{"compound": "TaNb2Ni2Al7", "space_group": "Cm", "method": "DFT (r2SCAN)", "unit cell volume [Å³]": 359.5, "number of formula units Z": 2}
{"compound": "NaTaWN4", "space_group": "P21/m", "method": "DFT (r2SCAN)", "volume of the conventional unit cell (14 atoms) [Å³]": 187.5}
{"compound": "K2AgGa3F12", "space_group": "R-3m", "method": "DFT (r2SCAN)", "unit cell volume (hexagonal axes, Z = 3) [Å³]": 780.8, "volume per atom [Å³]": 14.46}
{"compound": "SrCaPd2In", "space_group": "Cc", "method": "DFT (r2SCAN)", "cell volume V [Å³]": 488.6, "number of formula units Z": 4}
{"compound": "AgAsSe2", "space_group": "R-3m", "method": "DFT (r2SCAN)", "unit cell volume (hexagonal axes) [Å³]": 256.9, "number of formula units Z": 3}
{"compound": "Sc2GeS4", "space_group": "R-3m", "method": "HSE06+D3(BJ)", "unit cell volume (hexagonal axes, 21 atoms) [Å³]": 450.7}
{"compound": "RbKTl2Br2Cl2", "space_group": "P2/m", "method": "r²SCAN0", "cell volume [Å³]": 288.1, "number of formula units Z": 1}
{"compound": "GdPt5Al2", "space_group": "I4/mmm", "method": "hybrid DFT (HSE06)", "cell volume V [Å³]": 254.2, "number of atoms in the cell": 16}
{"compound": "CoTeO4", "space_group": "P21/c", "method": "r²SCAN+rVV10", "unit-cell volume (12 atoms) [Å³]": 132.1}
{"compound": "Ga3Al2P4N", "space_group": "R3m", "method": "DFT-PBEsol", "unit-cell volume (hexagonal axes, Z = 3) [Å³]": 554.5, "volume per atom [Å³]": 18.48}
{"compound": "ZnSbSe2S", "space_group": "P-1", "method": "rVV10", "unit cell volume [Å³]": 253.6, "number of atoms in the cell": 10}
{"compound": "GdCr2Ge2", "space_group": "I4/mmm", "method": "rMS-RPBEl", "cell volume V (Z = 2) [Å³]": 180.7}
{"compound": "ZnIn4As4S", "space_group": "R3m", "method": "r²SCAN+rVV10", "unit-cell volume (hexagonal axes, 30 atoms) [Å³]": 796.6, "volume per atom [Å³]": 26.55}
{"compound": "BeCd3Se2Te2", "space_group": "Cmm2", "method": "PET-OMAD-S (machine-learned potential)", "volume of the conventional unit cell [Å³]": 443.8, "number of atoms in the cell": 16}
{"compound": "Ag2CdSiTe4", "space_group": "I-42m", "method": "vdW-DF-C09", "volume of the unit cell [Å³]": 491.9, "number of atoms in the cell": 16}
{"compound": "RbKO", "space_group": "F-43m", "method": "LAK", "unit-cell volume (12 atoms) [Å³]": 287.6}
{"compound": "Sr2ScAuS6", "space_group": "Fm-3m", "method": "PET-OMat-S (machine-learned potential)", "conventional cell volume [Å³]": 941.5, "number of formula units Z": 4}
{"compound": "Y3Ge4Br", "space_group": "Pmmn", "method": "r²SCAN+rVV10", "unit cell volume (Z = 2) [Å³]": 356.8}
{"compound": "CoNiAl", "space_group": "P3m1", "method": "EAM (force field)", "remark": "doubtful: it relaxed to a cell whose proportions differ from the given one's by over 8%", "unit cell volume (Z = 1) [Å³]": 37.81, "volume per atom [Å³]": 12.60}
{"compound": "Zr3PtC", "space_group": "Pnma", "method": "r²SCAN+rVV10", "cell volume (Z = 4) [Å³]": 356.0, "volume per atom [Å³]": 17.80}
{"compound": "K2CaPbO4", "space_group": "P2/m", "method": "DFT (r2SCAN)", "unit-cell volume (8 atoms) [Å³]": 125.8}
{"compound": "Cu2CdSnSe3Te", "space_group": "Cm", "method": "PET-OMAD-S (machine-learned potential)", "unit cell volume (Z = 2) [Å³]": 404.6}
{"compound": "BaSrIn6", "space_group": "Fm-3m", "method": "PET-MAD-S 1.6 (machine-learned potential)", "unit-cell volume (32 atoms) [Å³]": 945.7}
{"compound": "BaHfAl", "space_group": "Pmmm", "method": "DFT (r2SCAN)", "conventional cell volume (15 atoms) [Å³]": 520.3}